- Cd3PI2 [No. 164]: r2SCAN+rVV10 bulk modulus 25 GPa
- ThSiSe [I4/mmm], electrons: r2SCAN + SOC (remark: The undoped crystal's own electrons and holes change the coefficient by 10 μV/K or more up to 10²⁰ per cm³ at 300 K, up to 10²¹ at 600 K and up to 10²¹ at 900 K, and the second set's often at heavier doping and lower temperature too. Those values, of which some even have their sign reversed, hang on the overlap, and on giving electrons and holes the same relaxation time. r2SCAN can close a real gap. HSE06 gives these bands no gap) Seebeck coefficient at 300 K (doping 1e+20 per cm³) 25 μV/K, Seebeck coefficient at 300 K (doping 1e+21 per cm³) -58 μV/K